Task: estimate the r²SCAN+D4 result for AlPO4 (space group I-4).
Answer: conventional cell volume (Z = 2) 178.6 Å³ and volume per atom 14.89 Å³

Task: estimate the HSE06 result for Ni5Pb (space group R32) (remark: doubtful).
Answer: volume of the conventional unit cell (hexagonal axes) 237.9 Å³ and number of atoms in the cell 18

Q: What does MACE-MPA-0 (a learned potential that was trained on PBE), at its own relaxed structure and not DFT's give for La5Ge3 (space group P63/mcm)?
A: The cell volume V (Z = 2) is 478.7 Å³.

Task: estimate the LDA result for Al4NP2As (space group Pmm2).
Answer: cell volume (8 atoms) 139.8 Å³

Q: What does r2SCAN give for Mg2CdZnO4 (space group R3m)?
A: The cell volume V (hexagonal axes) is 248.1 Å³ and the number of formula units Z is 3.

Q: What does PBEsol give for AgCuHgSiSe4 (space group I-4)?
A: The conventional cell volume (Z = 2) is 377.1 Å³.

Task: estimate the LDA result for InGa3P3As (space group P3m1).
Answer: volume of the conventional unit cell (8 atoms) 172.7 Å³ and volume per atom 21.59 Å³

Task: estimate the PET-OMat-S (machine-learned potential) result for Ca2IrPdN2 (space group Pmmm).
Answer: unit cell volume (Z = 1) 102.1 Å³

Q: What does PBE give for cubic RuTe2?
A: The cell volume V is 278.1 Å³ and the number of atoms in the cell is 12.

Q: What does PBEsol give for Mn5B2Ga (space group I4/mcm)?
A: The volume of the unit cell (32 atoms) is 315.8 Å³.

Q: What does HSE06 give for HfPdCoSi2 (space group I-4m2)?
A: The unit cell volume (10 atoms) is 142.1 Å³.

Q: What does PET-MAD-S 1.6 (machine-learned potential) give for Ca2ZnN2 (space group I4/mmm)?
A: The unit cell volume is 159.4 Å³, the number of atoms in the cell is 10 and the volume per atom is 15.94 Å³.

Task: estimate the r²SCAN+D4 result for PS (space group Pbcn).
Answer: volume of the conventional unit cell 1392 Å³, number of formula units Z 32 and volume per atom 21.75 Å³

Q: What does r2SCAN give for Pt?
A: The cell volume V is 61.35 Å³ and the number of atoms in the cell is 4.

Q: What does MACE-MPA-0 (machine-learned potential) give for Ti6Ga2C (space group Fm-3m)?
A: The cell volume V is 540.5 Å³ and the number of formula units Z is 4.

Task: estimate the r2SCAN result for Ra2Cu2NpS5 (space group C2/m).
Answer: volume of the conventional unit cell 488.6 Å³ and number of formula units Z 2